Simulation summary

- MgHf6Zr (Amm2): r2SCAN Zr NQCC (absolute value) 23.3 MHz, highest nuclear quadrupole resonance frequency of zirconium 6.86 MHz
- glassy (Y2O3)0.269(SiO2)0.462(B2O3)0.208(Al2O3)0.062: r2SCAN+rVV10 (remark: a learned potential made the glass) harmonic vibrational heat capacity per unit mass at 500 K 0.753 kJ/(kg K), harmonic vibrational heat capacity per unit mass at 600 K 0.796 kJ/(kg K)
- C13H13F2NO5 (P-1): r2SCAN+rVV10 hole effective mass mh* at 9° from the b* axis 7.6 m_e, effective hole mass along a direction 6° from the a axis 10 m_e
- PdRuF6 (R-3): r2SCAN elastic tensor component C15 -6.4 GPa
- beta-La2WO6 (P212121), La vacancy, site 4a at 0.24 0.05 0.17: r2SCAN with HSE06 band edges (remark: further charges may be stable) unpaired-electron count n_unp at a net charge of +3 0.00, unpaired-electron count n_unp at a net charge of +2 1, unpaired-electron count n_unp at a net charge of +1 2, unpaired-electron count n_unp at a net charge of 0 1, unpaired-electron count n_unp at a net charge of -3 0.00
- Ti4SiC2N3 (R3m): r2SCAN heat of formation -1.23 eV/atom
- Na7H5O (Cmcm): r2SCAN me* 0.78 m_e
- PtP2S6 (C2), Br on S's site, site 4c at 0.24 -0.0 0.76, in the growth that favours it most: r2SCAN+rVV10 with HSE06 band edges formation energy (charge +1, Fermi level at VBM) 0.68 eV, formation energy (charge 0, Fermi level at VBM) 1.64 eV, formation energy (charge -1, Fermi level at VBM) 3.41 eV
- CrRu6Ga4Al (Immm), double counting: fixed, kelvin: 600: PBEsol+DMFT at 600 K with a fixed double counting spectral weight on magnetic ions normalised to the total at the poorer edge of the DMFT energy gap, assigned 0 if there is no gap or a broad band sets it 0.00 %
- ScGeSbO6 (P42nm): r2SCAN shifted to the HSE06 gap refractive index n (λ → ∞) 1.96, electronic contribution to the dielectric constant 3.86, real refractive index (589 nm) 2.00, birefringence in the long-wavelength limit 0.097, double refraction for 589 nm light 0.100, Abbe number (νd) 40
- β-Li3TaO4 (C2/c), O vacancy, site 8f at 0.2 0.12 0.37, in the growth that favours it most: r2SCAN with HSE06 band edges (remark: further charges may be stable) formation energy (charge +2, Fermi level at VBM) -6.21 eV, formation energy (charge +1, Fermi level at VBM) -2.37 eV, formation energy (charge 0, Fermi level at VBM) 2.32 eV, formation energy (charge -1, Fermi level at VBM) 7.67 eV, formation energy (charge -2, Fermi level at VBM) 13.27 eV
- NiBi2 (C2/m): PET-OMat-S (machine-learned potential) (remark: without LO-TO splitting) ω_max(Γ) 200 1/cm
- La5Pd2Ge (I4/mcm): r2SCAN plasma frequency 2.10 eV, Fermi velocity vF (rms) 2.44 ×10⁵ m/s, ρ·λ 29.3 ×10⁻¹⁶ Ω m², ωp,min 1.48 eV, plasma frequency along the direction where it is highest 2.35 eV, ρ × λ (best axis) 24.1 ×10⁻¹⁶ Ω m²
- BaCu3O4 (Cmmm): r2SCAN elastic compliance constant s11 at T = 0 K 4.24 1/TPa, elastic compliance constant s22 at T = 0 K 4.25 1/TPa, elastic compliance constant s33 at T = 0 K 15.9 1/TPa, elastic compliance constant s12 at T = 0 K -1.45 1/TPa, elastic compliance constant s13 at T = 0 K -1.33 1/TPa, elastic compliance constant s23 at T = 0 K -1.42 1/TPa
- Pd4Au5, (100) thin film, parent-cubic {110} orientation, with a thickness of about 8 Å: HSE12s+SOC vacuum work function 5.06 eV
- SrAu4ZnIn (I-4m2): PBEsol average volume per atom 19.7 A^3/atom
- SrPtAs2 (P2/m): r2SCAN average volume per atom 23.6 A^3/atom
- SrCaPd2O6 (Amm2), -0.8% uniaxial strain along [010]: PBEsol directionally averaged hole effective mass (harmonic mean) 2.172 m_e, energy relative to the unstrained structure 0.656 meV atom⁻¹, σ (uniaxial, tension positive) -2.166 GPa
- CsK2Ag3Bi2 (R-3m): r2SCAN+rVV10 electron mass m* in the basal (ab) plane 0.19 m_e, me*[001] 0.71 m_e
- Ca2PdCuN (P4/mmm): r2SCAN shear modulus μ 45.9 GPa, Young's modulus (Y) 116 GPa, lateral contraction ratio ν 0.26, theoretical density 4.92 g/cm³, K 79.0 GPa, universal anisotropy index A^U 0.59
- Ca2LaZn3 (Cmmm): r2SCAN average volume per atom 25.2 A^3/atom
- W2C (P-31m), dilute Ca atom occupying a W lattice site: r2SCAN (remark: with a chemical potential of 0.0 eV for the replaced atom) heat of solution with respect to the pure elemental solute 1.03 eV
- NiAlTeO6 (Pc): HSE06, on the structure from r2SCAN+U, of the electrons alone, at long wavelengths n 2.250, linear birefringence 0.292
- Bi2Mg4O9 (P-3c1), (01-11) surface, ending in O over Mg and O: r2SCAN displacement of surface oxygen atoms away from the middle of the slab 0.02 Å
- Sr2P7Br (P213): HSE06 electronic contribution to the dielectric constant 5.93, n 2.44, linear birefringence 0.000, sub-gap reflectivity R 0.175, electronic polarizability αe 35.9 Å³ per formula unit
- K2PtC2 (P-3m1): r2SCAN conduction-band Fröhlich electron–phonon coupling constant 1.36, binding energy of the electron polaron 24 meV, polaron effective mass m*p (electron) 0.35 m_e, effective LO phonon energy ħω_LO 17 meV
- Zr2Pd2Zn (P4/mbm): r2SCAN reflectance at a wavelength of 450 nm 55 %, reflectance at a wavelength of 550 nm 54 %, reflectance at a wavelength of 633 nm 49 %, reflectance at a wavelength of 650 nm 50 %
- Zr2RuSi3 (P63/mmc): revTPSS calculated energy band gap 0.00 eV
- Zr3Ta5C8 (Cm), neutral Ta vacancy (site 2 of 5), relative to the pure elements, supercell of 48 atoms: PBEsol ΔEf 6.27 eV
- I-42d MgGeAs2(110) on an I-42d AgAlSe2(110) substrate: HSE06 (remark: not checked against measurements) VBO (film relative to the substrate) 0.76 eV, CBO (film relative to the substrate) -0.02 eV
- MnRhSnO6 (P42nm): r2SCAN+SOC MAE/V 0.013 MJ/m³, anisotropy energy E_ani 0.0038 meV per magnetic atom, magnetic polarization J (spin only) 0.24 T
- HoH2 (Fm-3m), (111) slab, outermost layer H, subsurface Ho: r2SCAN isotropic part of the surface stress tensor (positive for tension) 1.2 N/m